## PbBi6Te10 (space group R-3m)
r2SCAN+rVV10 results
cell volume V (hexagonal axes): 1779 Å³
number of formula units Z: 3

## HfHgGa$_{2}$ (space group P4/mmm, No. 123)
HSE results
cell volume V (Z = 1): 72.90 Å³
volume per atom: 18.22 Å³

## YUB8 (space group Cmmm)
GGA-PBE results
cell volume V: 399.6 Å³
number of formula units Z: 4

## NbMo$_{2}$ (space group P4/mmm, No. 123)
DFT-LDA results
cell volume V (6 atoms): 93.60 Å³
volume per atom: 15.60 Å³

## CdSnCl$_{4}$ (space group C2/m, No. 12)
DFT-LDA results
cell volume V: 302.4 Å³
number of atoms in the cell: 12
volume per atom: 25.20 Å³

## Sr$_{3}$Ag$_{2}$Zn$_{2}$P$_{4}$ (space group P-3m1, No. 164)
AM05 results
cell volume V (Z = 1): 238.3 Å³

## Al$_{2}$SbBi (space group P-4m2, No. 115)
PET-OMAD-S (machine-learned potential) results
cell volume V: 121.9 Å³
number of atoms in the cell: 4

## BiPO$_{4}$ (space group Cmcm, No. 63)
r²SCAN results
cell volume V (Z = 4): 341.9 Å³

## MgScTe2 (space group R-3m)
r²SCAN results
cell volume V (hexagonal axes): 312.4 Å³
number of formula units Z: 3
volume per atom: 26.03 Å³

## In$_{2}$YAlN$_{4}$ (space group C2, No. 5)
PET-OMat-S+D3(BJ) (machine-learned potential) results
cell volume V (Z = 2): 235.6 Å³

## Ca$_{4}$Cd (space group I4/m, No. 87)
HSE results
cell volume V: 379.8 Å³
number of atoms in the cell: 10

## Ru$_{2}$NiCu$_{5}$ (space group C2/m, No. 12)
GGA-PBEsol results
cell volume V: 191.5 Å³
number of atoms in the cell: 16